formula	symmetry	case	theory	volume [Å³/atom]
Hf$_3$Zr$_3$PtSb$_2$	P$\bar{6}$2m, #189	-1% biaxial strain in the (0001) plane	DFT (PBEsol)	20.8
SbAsN$_2$O$_2$	P1, #1	-	vdW-DF-cx	16.6
C14H13N2O6V	P-1	-	r2SCAN+rVV10	9.5
Mg$_4$Zn$_3$Ga	R$\bar{3}$m, #166	-	r2SCAN meta-GGA	17.7
V$_2$N	Pnnm, #58	-	r2SCAN meta-GGA	10.3
Cs$_{12}$Pb$_{11}$ZnBr$_{24}$Cl$_{12}$	C2/m, #12	no spin	HSEsol	35.6
MnGe	P2$_1$3, #198	-3% uniaxial strain along [001]	DFT (PBEsol)	12.6
In$_4$AlN$_5$	Cm, #8	-	r2SCAN meta-GGA	14.4
Sr$_3$Al$_4$	Cmcm, #63	-	r2SCAN meta-GGA	29.2
MnNi$_4$	I4/m, #87	-	DFT (PBEsol)	10.6
Y$_2$Ni$_2$Cu$_3$	C2/m, #12	-	r2SCAN meta-GGA	16.1
HfTiNi$_4$	F$\bar{4}$3m, #216	-	HSE06 hybrid DFT	12.9
Pt$_5$Hg$_2$Al	P4/mmm, #123	-	r2SCAN meta-GGA	16.2
Ni$_2$Cu$_2$Zn$_3$	Cmmm, #65	-	r2SCAN meta-GGA	12.0
Nd$_3$Tb$_3$CrSbTe	P$\bar{6}$, #174	-	DFT (PBEsol)	27.7
Na$_2$LiNiH$_6$	Fm$\bar{3}$m, #225	at 6 GPa	r2SCAN meta-GGA	7.8
Ti$_3$Cu$_4$Ga$_2$	P$\bar{6}$2m, #189	-	r2SCAN+SOC	14.1
Mg$_5$Pt$_2$Ga$_5$	C2/m, #12	-	r2SCAN meta-GGA	18.1
KAsZr2O6	Amm2	at 6 GPa	PET-OMAD-S (machine-learned potential)	13.5
NbRu5C4	P4/mmm	-	LAK	11.4
MnScN$_2$	Pmmn, #59	-	r2SCAN meta-GGA	10.4
LaFeIrO6	P312	-	r2SCAN+U	13.4
Co$_3$Mn$_3$Nb$_2$O$_{16}$	P1, #1	-	r2SCAN+U	10.6
BaYAg$_4$	C2/m, #12	-	DFT (PBEsol)	24.5